Simulation summary

| formula | symmetry | functional | result |
|---|---|---|---|
| HfS₂ | Pa3̄ | PET-MAD-S 1.6+D3(BJ) (machine-learned potential) | unit-cell volume 244.0 Å³; number of formula units Z 4 |
| Zr₃AgZn₂ | P4mm | MACE-MPA-0 (machine-learned potential) | unit-cell volume (6 atoms) 115.8 Å³; volume per atom 19.31 Å³ |
| Rb₂SrBeH₆ | P2₁ | r2SCAN meta-GGA | unit-cell volume (Z = 8) 1301 Å³; volume per atom 16.26 Å³ |
| LiLuMo₂O₈ | I4̄ | r2SCAN meta-GGA | unit-cell volume 283.0 Å³; number of formula units Z 2 |
| Rb2Ge2O3 | I213 | r2SCAN meta-GGA | unit-cell volume 568.7 Å³; number of atoms in the cell 28 |
| Mo₂TiTe₆ | R3̄ | r2SCAN+rVV10 | unit-cell volume (hexagonal axes, 27 atoms) 709.3 Å³ |
| Mg2Hg2ZnS5 | Cm | PET-OMat-S (machine-learned potential) | unit-cell volume 477.7 Å³; number of formula units Z 2 |
| SrBi₂Cu₂O₄Te₂ | I4/mmm | r2SCAN+rVV10 | unit-cell volume 429.9 Å³; number of atoms in the cell 22; volume per atom 19.54 Å³ |